Simulation summary

formula, space group, functional, result
rhombohedral MgCd4S3Se2, R3m, MACE-MPA-0 (machine-learned potential), unit cell volume (hexagonal axes) 814.3 Å³; number of formula units Z 3
rhombohedral GeSb2Se2Te2, R-3m, LDA, "unit cell volume (hexagonal axes, Z = 3) 541.4 Å³; volume per atom 25.78 Å³"